{"compound": "Si2Se", "space_group": "Ama2, no. 40", "method": "DFT-HSE06", "least vertical distance from the electrons' band to the next, near its edge, in HSE06, up to 5 eV [eV]": 0.92}